Formula & Space group & Case & observed & Functional & Remark & Formation energy [eV per atom] \\
\hline
PdNi2AuIn6 & Pm & - & - & r2SCAN & - & -0.28 \\
Rb2CuAgZn2Se4 & C2/m & - & - & rSCAN & doubtful: it includes the strain energy of another functional's geometry & -0.81 \\
Sc6HfZr & Pm & 1 + 1 superlattice & - & r2SCAN & - & 0.00 \\
K2EuGeSe5 & P21/c & - & - & AM05 & - & -1.03 \\
In2NP & P3m1 & - & - & r2SCAN & - & -0.06 \\
Fe6Ga4Si3Ge5 & Amm2 & - & - & SevenNet-0 (machine-learned potential) & - & -0.21 \\
Cr2TiO5 & C2/c & - & - & r2SCAN+U & - & -2.67 \\
Ca2MgS3 & Immm & - & - & HSE06 & - & -2.04 \\
SrCaAl2Si2O8F2 & C2 & - & - & r2SCAN & - & -3.41 \\
Ag2CuPSe4 & I-42m & - & - & r2SCAN+rVV10 & - & -0.10 \\
KNaTeCl6 & P312 & - & - & r2SCAN+rVV10 & - & -1.43 \\
alpha-iodic acid & - & - & formation enthalpy = -230.1 kJ/mol (single crystal, 298 K) & r2SCAN+rVV10 & - & -0.53 \\